- KYZnCl6 (P312): DFT-PBEsol mean atomic volume 28.5 Å^3/atom
- TlGeS3 (P-31m): HSE06+D3(BJ) mean atomic volume 22.0 Å^3/atom